{"formula": "tetragonal Sc5As4S", "sg": "I4/m", "xc": "r2SCAN", "shear modulus μ [GPa]": 65.3, "elastic modulus (E) [GPa]": 159, "Poisson's coefficient ν": 0.22, "density [g/cc]": 4.63, "K [GPa]": 94.4, "A_U": 0.32}
{"formula": "tetragonal Ga2Co", "sg": "P4/mmm", "xc": "r2SCAN", "shear modulus μ [GPa]": 72, "elastic modulus (E) [GPa]": 184}
{"formula": "orthorhombic ZnNi5", "sg": "Cmmm", "xc": "r2SCAN", "shear modulus μ [GPa]": 87.8, "elastic modulus (E) [GPa]": 230, "Poisson's coefficient ν": 0.31, "density [g/cc]": 9.16, "K [GPa]": 198, "A_U": 1.2}
{"formula": "rhombohedral In6RhNiBa2", "sg": "R-3m", "xc": "r2SCAN", "shear modulus μ [GPa]": 30.2, "elastic modulus (E) [GPa]": 77.6, "Poisson's coefficient ν": 0.28, "density [g/cc]": 6.98, "K [GPa]": 59.7, "A_U": 1.3}
{"formula": "hexagonal InRhY", "sg": "P-62m", "xc": "r2SCAN", "shear modulus μ [GPa]": 31.3, "elastic modulus (E) [GPa]": 85.5, "Poisson's coefficient ν": 0.37, "density [g/cc]": 8.03, "K [GPa]": 106, "A_U": 0.49}
{"formula": "monoclinic Ta2As3", "sg": "C2/m", "xc": "r2SCAN", "shear modulus μ [GPa]": 100, "elastic modulus (E) [GPa]": 245}
{"formula": "orthorhombic LuSeO3Cl", "sg": "Pnma", "xc": "r2SCAN", "shear modulus μ [GPa]": 25, "elastic modulus (E) [GPa]": 64}
{"formula": "hexagonal FeTaB", "sg": "P-62m", "xc": "r2SCAN", "shear modulus μ [GPa]": 186, "elastic modulus (E) [GPa]": 452}
{"formula": "hexagonal Ca3BO3As", "sg": "P63/mmc", "xc": "r2SCAN", "shear modulus μ [GPa]": 48.3, "elastic modulus (E) [GPa]": 118, "Poisson's coefficient ν": 0.22, "density [g/cc]": 3.12, "K [GPa]": 68.0, "A_U": 0.35}
{"formula": "MnWO3", "sg": "R-3", "xc": "r²SCAN+U", "shear modulus μ [GPa]": 49.8, "elastic modulus (E) [GPa]": 136, "Poisson's coefficient ν": 0.36, "density [g/cc]": 8.10, "K [GPa]": 161, "A_U": 0.25}
{"formula": "monoclinic NH4HCO2", "sg": "Pc", "xc": "r²SCAN+rVV10", "shear modulus μ [GPa]": 9, "elastic modulus (E) [GPa]": 23}
{"formula": "hexagonal AlTaHfC", "sg": "P63mc", "xc": "r2SCAN", "shear modulus μ [GPa]": 128, "elastic modulus (E) [GPa]": 309}
{"formula": "monoclinic Ga4Cu2Te7", "sg": "C2", "xc": "r²SCAN+rVV10", "shear modulus μ [GPa]": 25, "elastic modulus (E) [GPa]": 63}
{"formula": "tetragonal Pd7HfP2", "sg": "I4/mmm", "xc": "r2SCAN", "shear modulus μ [GPa]": 59.7, "elastic modulus (E) [GPa]": 161, "Poisson's coefficient ν": 0.35, "density [g/cc]": 10.6, "K [GPa]": 181, "A_U": 0.14}
{"formula": "NdOs4As12", "sg": "Im-3", "xc": "r2SCAN", "shear modulus μ [GPa]": 88.6, "elastic modulus (E) [GPa]": 221, "Poisson's coefficient ν": 0.25, "density [g/cc]": 9.53, "K [GPa]": 145, "A_U": 0.07}
{"formula": "rhombohedral AgPtPd2Ca4", "sg": "R-3m", "xc": "r2SCAN", "shear modulus μ [GPa]": 26.3, "elastic modulus (E) [GPa]": 68.6, "Poisson's coefficient ν": 0.31, "density [g/cc]": 6.34, "K [GPa]": 59.4, "A_U": 0.01}
{"formula": "orthorhombic AlHf3C", "sg": "Cmcm", "xc": "PBEsol", "shear modulus μ [GPa]": 104, "elastic modulus (E) [GPa]": 253}
{"formula": "C10H20CdN10O10", "sg": "P-1", "xc": "r²SCAN+rVV10", "shear modulus μ [GPa]": 7.4, "elastic modulus (E) [GPa]": 20.2, "Poisson's coefficient ν": 0.37, "density [g/cc]": 1.97, "K [GPa]": 20.9, "A_U": 9.3}
{"formula": "rhombohedral Bi2Ba7O12", "sg": "R32", "xc": "r²SCAN+rVV10", "shear modulus μ [GPa]": 35, "elastic modulus (E) [GPa]": 91}
{"formula": "tetragonal Ir3NiSr2Ge4", "sg": "P-4m2", "xc": "r2SCAN", "shear modulus μ [GPa]": 33.0, "elastic modulus (E) [GPa]": 91.0, "Poisson's coefficient ν": 0.38, "density [g/cc]": 9.83, "K [GPa]": 125}
{"formula": "Li2TcI6", "sg": "P-31m", "xc": "r2SCAN", "shear modulus μ [GPa]": 11, "elastic modulus (E) [GPa]": 27}
{"formula": "AgSb2Se4", "sg": "C2/m", "xc": "r²SCAN+rVV10", "shear modulus μ [GPa]": 16.3, "elastic modulus (E) [GPa]": 43.7, "Poisson's coefficient ν": 0.34, "density [g/cc]": 6.16, "K [GPa]": 42.5, "A_U": 1.1}
{"formula": "monoclinic Ag2Mo2O7", "sg": "P21/c", "xc": "r2SCAN", "shear modulus μ [GPa]": 18.2, "elastic modulus (E) [GPa]": 50.0, "Poisson's coefficient ν": 0.37, "density [g/cc]": 5.82, "K [GPa]": 64.6, "A_U": 0.56}
{"formula": "Y2AsTe", "sg": "P63/mmc", "xc": "r²SCAN+rVV10", "shear modulus μ [GPa]": 48.6, "elastic modulus (E) [GPa]": 120, "Poisson's coefficient ν": 0.24, "density [g/cc]": 5.91, "K [GPa]": 75.9, "A_U": 0.29}
{"formula": "orthorhombic Fe2CaC2", "sg": "Fddd", "xc": "r2SCAN", "shear modulus μ [GPa]": 94.8, "elastic modulus (E) [GPa]": 247, "Poisson's coefficient ν": 0.30, "density [g/cc]": 5.32, "K [GPa]": 209, "A_U": 0.39}
{"formula": "CaNi2P2", "sg": "I4/mmm", "xc": "r2SCAN", "shear modulus μ [GPa]": 81.7, "elastic modulus (E) [GPa]": 201, "Poisson's coefficient ν": 0.23, "density [g/cc]": 5.17, "K [GPa]": 125, "A_U": 0.27}
{"formula": "Ni3Sn-type Rh3Mo", "xc": "r2SCAN", "shear modulus μ [GPa]": 142, "elastic modulus (E) [GPa]": 367, "Poisson's coefficient ν": 0.29, "density [g/cc]": 12, "K [GPa]": 296, "A_U": 0.08}
{"formula": "LaGe3", "sg": "Cmcm", "xc": "r2SCAN", "shear modulus μ [GPa]": 45, "elastic modulus (E) [GPa]": 111}
{"formula": "Y2Cu2S3", "sg": "R-3m", "xc": "r2SCAN", "shear modulus μ [GPa]": 27, "elastic modulus (E) [GPa]": 75}
{"formula": "LaRu2AsP", "sg": "I4mm", "xc": "r2SCAN", "shear modulus μ [GPa]": 63.4, "elastic modulus (E) [GPa]": 161, "Poisson's coefficient ν": 0.27, "density [g/cc]": 8.07, "K [GPa]": 105, "A_U": 1.4}
{"formula": "orthorhombic ZnLa2O4", "sg": "Pnma", "xc": "r2SCAN", "shear modulus μ [GPa]": 38.9, "elastic modulus (E) [GPa]": 103, "Poisson's coefficient ν": 0.32, "density [g/cc]": 5.61, "K [GPa]": 91.4, "A_U": 0.45}
{"formula": "Pb3Zr2TiO12", "sg": "Pc", "xc": "r²SCAN+rVV10", "shear modulus μ [GPa]": 52, "elastic modulus (E) [GPa]": 139}